Calculated properties

Task: estimate the DFT-r2SCAN result for BF4Na in P3121.
Answer: unit cell volume (18 atoms) 208.6 Å³ and volume per atom 11.59 Å³

Q: What does r2SCAN+rVV10 give for CaIr4Y in F-43m?
A: The volume of the conventional unit cell (24 atoms) is 423.1 Å³.